First-principles data

crystal; space group; method; spread of the superconducting gap over the Fermi surface in r2SCAN [%]; coherence length without defects in r2SCAN [nm]; London penetration depth without defects in r2SCAN [nm]; product of λ and the phonons' mean square energy in r2SCAN [meV²]; logarithmic mean energy of the phonons that couple in r2SCAN [meV]
Ti4N5; I4/m; DFT (r2SCAN); 116; 23; 78; 1191; 21.0